DFT results

formula  space group  theory  remark  enthalpy of formation [eV/atom]  experimental value
Cs4AuSb  No. 15  DFT (r2SCAN)  -  -0.46  -
Sr3TiO5  P4/mmm  DFT (r2SCAN)  -  -3.25  -
Ru2Co5  No. 166  DFT (PBEsol)  -  0.14  -
LaPtP  I41md  DFT (r2SCAN)  -  -1.55  -
Co2Cu2NiAl5  No. 2  DFT (PBEsol)  -  -0.46  -
Ag2Au3Ga  C2/c  DFT (r2SCAN)  -  -0.10  -
LaAuSb2  No. 129  MS2  -  -0.83  -
GaAl2AsBi2  No. 156  DFT (PBEsol)  -  0.00  -
Zr3Au4Zn2  No. 12  DFT (r2SCAN)  -  -0.57  -
delta-CsSnI3  -  r2SCAN+rVV10  -  -1.07  -
scheelite-type LuVO4  No. 88  optB86b-vdW  -  -3.19  -
Ti6SnN3  No. 36  DFT (r2SCAN)  -  -1.29  -
ScTaPd14  P4/mmm  DFT (r2SCAN)  -  -0.38  -
Sc3MgCo4Si4  No. 6  DFT (r2SCAN)  -  -0.67  -
Nb2MoRh  No. 225  MS2  -  -0.18  -
alpha-Nb2C  No. 62  r2SCAN0  -  -0.73  Nb2C (Mo2C type, hexagonal, P63/mmc): formation enthalpy = -190 kJ/mol, or -0.6564 eV/atom (298 K)
YZrNi4Al2  No. 187  BLYP  -  -0.67  -
Na2B8O13  P21/c  revTPSS  -  -2.39  formation enthalpy = -5902.8 kJ/mol (298 K)
CsLuGeS3  No. 11  r2SCAN+rVV10  -  -1.54  -
Ac2Ti2O5S2  No. 139  DFT (r2SCAN)  -  -3.13  -
HfSb  R3m  PET-OMat-S (machine-learned potential)  -  -0.37  -
YNiNS  No. 166  optB86b-vdW  doubtful: it includes the strain energy of another functional's geometry  -0.86  -
Sr4Zn2SbAsBi2  No. 8  PBEsol+D3  doubtful: it includes the strain energy of another functional's geometry  -0.78  -
C6H5NO7PbS  No. 2  r2SCAN+rVV10  -  -0.60  -